First-principles data

formula	space group	system	method	result
huntite-type holmium aluminum borate	-	-	DFT (r2SCAN)	lattice thermal conductivity along the most conductive direction at 300 K (BTE, r2SCAN) 10.19 W m-1 K-1
cubic Ca6Sn2NH	Fm-3m, No. 225	temperature: 300	DFT (r2SCAN)	lattice thermal conductivity along the most conductive direction at 300 K (BTE, r2SCAN) 3.79 W m-1 K-1; lattice contribution to the thermal conductivity at 300 K (directional average, single isotope per element, r2SCAN + BTE) 3.86 W m-1 K-1; four-phonon (4ph) share of scattering among the phonons responsible for heat transport at 300 K from the Peierls–Boltzmann equation in r2SCAN 14.6 %; thermal-conductivity-weighted median phonon mean free path at 300 K from r2SCAN BTE calculations 28.1 nm; r2SCAN-BTE κ_l ∥ a at 300 K 3.79 W m-1 K-1; b-axis κ_l at T = 300 K obtained by solving the BTE with the r²SCAN functional 3.79 W m-1 K-1
orthorhombic MgZnSe2	Pmn21, No. 31	-	r2SCAN+rVV10	lattice thermal conductivity along the most conductive direction at 300 K (BTE, r2SCAN) 13.89 W m-1 K-1
α-cesium monoantimonide	-	temperature: 300	DFT (r2SCAN)	lattice thermal conductivity along the most conductive direction at 300 K (BTE, r2SCAN) 0.36 W m-1 K-1; lattice contribution to the thermal conductivity at 300 K (directional average, single isotope per element, r2SCAN + BTE) 0.25 W m-1 K-1; four-phonon (4ph) share of scattering among the phonons responsible for heat transport at 300 K from the Peierls–Boltzmann equation in r2SCAN 17.0 %; thermal-conductivity-weighted median phonon mean free path at 300 K from r2SCAN BTE calculations 4.8 nm; r2SCAN-BTE κ_l ∥ a at 300 K 0.19 W m-1 K-1; b-axis κ_l at T = 300 K obtained by solving the BTE with the r²SCAN functional 0.36 W m-1 K-1
trirutile Al2TeO6	-	temperature: 300, grain: 20	DFT (r2SCAN)	lattice thermal conductivity along the most conductive direction at 300 K (BTE, r2SCAN) 35.70 W m-1 K-1; lattice contribution to the thermal conductivity at 300 K (directional average, single isotope per element, r2SCAN + BTE) 33.75 W m-1 K-1; four-phonon (4ph) share of scattering among the phonons responsible for heat transport at 300 K from the Peierls–Boltzmann equation in r2SCAN 1.7 %; thermal-conductivity-weighted median phonon mean free path at 300 K from r2SCAN BTE calculations 96.8 nm; r2SCAN-BTE κ_l ∥ a at 300 K 31.06 W m-1 K-1; b-axis κ_l at T = 300 K obtained by solving the BTE with the r²SCAN functional 31.06 W m-1 K-1
tetragonal Hg2CdZnS4	I-4, No. 82	temperature: 300	r2SCAN+rVV10	lattice thermal conductivity along the most conductive direction at 300 K (BTE, r2SCAN) 0.67 W m-1 K-1; lattice contribution to the thermal conductivity at 300 K (directional average, single isotope per element, r2SCAN + BTE) 0.66 W m-1 K-1; four-phonon (4ph) share of scattering among the phonons responsible for heat transport at 300 K from the Peierls–Boltzmann equation in r2SCAN 41.4 %; thermal-conductivity-weighted median phonon mean free path at 300 K from r2SCAN BTE calculations 6.3 nm; r2SCAN-BTE κ_l ∥ a at 300 K 0.64 W m-1 K-1; b-axis κ_l at T = 300 K obtained by solving the BTE with the r²SCAN functional 0.64 W m-1 K-1
monoclinic ZrTiO4 (zirconium titanate)	P2/c, No. 13	temperature: 300	DFT (r2SCAN)	lattice thermal conductivity along the most conductive direction at 300 K (BTE, r2SCAN) 8.10 W m-1 K-1; lattice contribution to the thermal conductivity at 300 K (directional average, single isotope per element, r2SCAN + BTE) 6.51 W m-1 K-1; four-phonon (4ph) share of scattering among the phonons responsible for heat transport at 300 K from the Peierls–Boltzmann equation in r2SCAN 5.9 %; thermal-conductivity-weighted median phonon mean free path at 300 K from r2SCAN BTE calculations 13.5 nm; r2SCAN-BTE κ_l ∥ a at 300 K 6.93 W m-1 K-1; b-axis κ_l at T = 300 K obtained by solving the BTE with the r²SCAN functional 4.65 W m-1 K-1
trigonal La3Ga5HfO14	P321, No. 150	-	DFT (r2SCAN)	lattice thermal conductivity along the most conductive direction at 300 K (BTE, r2SCAN) 1.72 W m-1 K-1